Calculated properties

[SevenNet-l3i5 (machine-learned potential)] Al2SbBi in I-42d: unit cell volume = 513.1 Å³, number of formula units Z = 4
[GGA-PBEsol] La4Ni4FeRu3Al8 in I-42m: unit cell volume = 709.7 Å³, number of atoms in the cell = 40, volume per atom = 17.74 Å³
[r2SCAN meta-GGA] Y3NiTe in P2_1/m: cell volume V = 261.6 Å³, number of formula units Z = 2
[r²SCAN+rVV10] Yb2MgSe4 in Fd-3m: conventional cell volume = 1512 Å³, number of formula units Z = 8
[r2SCAN meta-GGA] CsNb5W4Si18N36 in Cm: unit cell volume (128 atoms) = 1742 Å³, volume per atom = 13.61 Å³
[r2SCAN meta-GGA] Zr11C10O2 in P-3m1: unit cell volume (Z = 1) = 296.2 Å³, volume per atom = 12.88 Å³
[GGA-PBEsol] InScO3 in P6_3/mmc: conventional cell volume = 127.8 Å³, number of atoms in the cell = 10
[optB88-vdW] Ga2NAs in P3m1: cell volume V (4 atoms) = 69.20 Å³
[GGA-PBEsol] SrPd4O8 in R-3m: unit cell volume (hexagonal axes, Z = 3) = 578.4 Å³
[HSE06 hybrid DFT] GeO2 in Fddd: cell volume = 2700 Å³, number of formula units Z = 64
[r²SCAN+rVV10] LaGeBO5 in P31: volume of the conventional unit cell (Z = 3) = 289.9 Å³, volume per atom = 12.08 Å³
[MACE-MPA-0 (machine-learned potential)] Ta2W3Ti4 in P-3m1: conventional cell volume = 149.1 Å³, number of atoms in the cell = 9